Calculated properties

According to DFT-PBE, hexagonal NiS (nickel monosulfide) (P6₃/mmc) (in the unit cell of NiSe) has a net magnetization of 0.0 Bohr magnetons per atom.
According to the learned potential PET-MAD, at its own relaxed structure and not DFT's, Sr2I3 (P63mc) has a V_0 (MLIP-relaxed structure) of 39.43 Å3/atom, a formation energy ΔE_f with structures relaxed and evaluated by a machine-learned interatomic potential of -1.744 eV atom⁻¹ and an energy relative to competing phases from a machine-learning potential at its own optimized geometries of 27 meV atom⁻¹.
According to r2SCAN+rVV10, monoclinic thallium silver cadmium selenide (TlAgCdSe₂) (P2/m) (remark: without LO-TO splitting) has an ω_max(Γ) of 171 1/cm.
At the r2SCAN+rVV10 level, rhombohedral Tl₃AsSe₃ (thallium arsenic selenide) (R3m) shows a D_calc of 7.63 g/cm³, a formation energy ΔE_cp relative to the most competing phases of -24 meV atom⁻¹ and a cohesive energy per atom of 2.97 eV atom⁻¹. When it is measured, the density is 7.7 g/cm³.
According to r2SCAN+U, monoclinic lithium manganese iron oxide (Li₂Mn₃Fe₂O₁₀) (Cm) has a D_calc of 4.71 g/cm³ and a formation energy ΔE_cp relative to the most competing phases of 93 meV atom⁻¹.
At the DFT-PBE level, trigonal Li₂ZrN₂ (lithium zirconium nitride) (P-3m1) (ε_biax = +1.6% in the (0001) plane, all other strains zero) shows a theoretical direct gap E_g,dir of 2.514 eV.
At the DFT-r2SCAN level, rhombohedral lanthanum indium sulfide (LaInS₂) (R-3m) shows a r²SCAN mean hole effective mass m_h* of 0.41 m₀, an electron effective mass for density of states calculations of 3.93 m₀, a smallest principal value of the conduction-band effective mass tensor of 1.43 m₀, an electron effective mass in the heaviest direction of 2.26 m₀, a vertical energy gap from the conduction band edge to the next band up of 0.27 eV and a hole DOS mass of 0.42 m₀.
At the a test of r2SCAN+rVV10's magnetic order (no splitting calculated) level, trigonal chromium titanium bromide (CrTiBr₆) (P-31c) shows a mean altermagnetic spin-splitting energy calculated with the HSE06 hybrid functional of 0.000 eV.
At the DFT-r2SCAN level, La3InB (Pm-3m) shows a V/N of 31 Å3/atom.
At the DFT-r2SCAN level, tetragonal magnesium zinc chloride (MgZnCl₄) (I-4) shows a V/N of 27 Å3/atom.
At the PBEsol with the coupling to phonons level, cubic intermetallic ThSn (Fm-3m) shows an electronic specific heat coefficient γ of 1.67 mJ/(mol K²).
According to DFT-PBEsol, monoclinic copper aluminum indium oxide (Cu₃AlIn₂O₆) (C2/m) has a bulk modulus B_0 of 149 GPa.
At the DFT-PBEsol level, rhombohedral scandium gallium nitride (ScGaN₂) (R3m) shows a D_calc of 4.628 g/cm³, an average nearest-neighbor distance of 1.988 angstrom, a lattice parameter along the a axis of 3.303 angstrom, a lattice parameter c of 16.26 angstrom and an avg. NN distance at the Ga site (4 neighbors) of 1.993 angstrom.
At the DFT-PBEsol level, TaRhAl2 (P4/mmm) shows a theoretical band gap of 0.0 eV.
At the DFT-r2SCAN level, tetragonal cesium silver chloride (CsAgCl₂) (P4/mbm) shows a net magnetization of 0.0 Bohr magnetons per atom.
According to DFT-r2SCAN, triclinic CrH₂IO₆ (P1) has a D_calc of 4.81 g/cm³ and a cohesive energy per atom of 3.59 eV atom⁻¹.